We ran HSE06 on IrRh<sub>5</sub>Sn<sub>8</sub> [P-1, no. 2] and found that its volume of the unit cell (Z = 1) is 277.0 Å³ and its volume per atom is 19.78 Å³.
When Cs2K2BeBi2 [R3m] is calculated with r2SCAN, the volume of the unit cell (hexagonal axes) is 1016 Å³ and the number of formula units Z is 3.
We ran r2SCAN on ThRuSi<sub>2</sub> [Cmcm, no. 63] and found that its volume of the unit cell (Z = 4) is 299.7 Å³.
We ran EAM (force field) on ZrAg<sub>5</sub> [F-43m, no. 216] and found that its volume of the unit cell is 438.1 Å³ and its number of atoms in the cell is 24.